PBE+U run on Eu2Zn2As3 (C2/m) finished: conventional cell volume = 669.5 Å³, number of atoms in the cell = 28
r2SCAN run on F8NpRb2 (I4/mmm, no. 139) finished: conventional cell volume = 482.9 Å³, number of formula units Z = 2
SevenNet-l3i5 (machine-learned potential) run on Au2HPS4 (P1, no. 1) finished: conventional cell volume = 232.4 Å³, number of atoms in the cell = 8
HISS run on Ca2VO3 (Immm) finished: conventional cell volume (Z = 2) = 147.7 Å³
r2SCAN run on AgMgP (P4/nmm, no. 129) finished: conventional cell volume (Z = 2) = 105.7 Å³
r2SCAN run on Ce2PrSmN4 (P2/m) finished: conventional cell volume = 132.3 Å³, number of atoms in the cell = 8
SevenNet-0 (machine-learned potential) run on Nb2Ta (P4/mmm, no. 123) finished: conventional cell volume (Z = 2) = 109.7 Å³
r²SCAN+rVV10 run on CaSi8Te24Y7 (R3, no. 146) finished: conventional cell volume (hexagonal axes) = 3937 Å³, number of atoms in the cell = 120
PBEsol run on Ca3Pd4Y (P4/mmm, no. 123) finished: conventional cell volume (Z = 1) = 167.5 Å³
SOGGA run on ScHfRuCo (F-43m) finished: conventional cell volume (16 atoms) = 246.7 Å³, volume per atom = 15.42 Å³
r²SCAN+U+rVV10 run on As4F24Fe2O (Pmc2_1, no. 26) finished: conventional cell volume (62 atoms) = 861.8 Å³
r²SCAN+U run on helvine (Be3Mn4O12SSi3) finished: conventional cell volume (46 atoms) = 570.9 Å³
PBE+D3(BJ) run on rocksalt FK finished: conventional cell volume = 152.9 Å³, number of atoms in the cell = 8
PBEsol run on Cd2MgSe3 (Imm2, no. 44) finished: conventional cell volume (Z = 2) = 330.0 Å³
mBEEF run on CaGa4La (F-43m, no. 216) finished: conventional cell volume = 503.3 Å³, number of formula units Z = 4, volume per atom = 20.97 Å³
r2SCAN run on C15 Co2Gd finished: conventional cell volume (24 atoms) = 375.1 Å³
GFN1-xTB (tight binding) run on WSe2 (P-6m2) (remark: doubtful: it relaxed to a cell whose proportions differ from the given one's by over 8%) finished: conventional cell volume = 174.8 Å³, number of formula units Z = 3, volume per atom = 19.42 Å³
r2SCAN run on CoTaTi (Fmmm, no. 69) finished: conventional cell volume = 359.0 Å³, number of atoms in the cell = 24, volume per atom = 14.96 Å³
r2SCAN run on Al4Cu3Hf6 (C2/m, no. 12) finished: conventional cell volume (26 atoms) = 446.9 Å³, volume per atom = 17.19 Å³
r²SCAN+U run on MoO4VZn (C2/c, no. 15) finished: conventional cell volume (Z = 4) = 316.7 Å³
HSE06 run on CoMo5Ta2 (Pmmm, no. 47) finished: conventional cell volume = 124.5 Å³, number of formula units Z = 1
LDA run on CdO (Pm-3m) finished: conventional cell volume (2 atoms) = 22.92 Å³, volume per atom = 11.46 Å³
HSE06 run on Ta3Rh5 (Cmmm) finished: conventional cell volume (Z = 2) = 241.5 Å³, volume per atom = 15.10 Å³
r²SCAN+rVV10 run on ordered Cs1.5RbNa0.5As (P3m1, no. 156) finished: conventional cell volume = 340.9 Å³, number of atoms in the cell = 8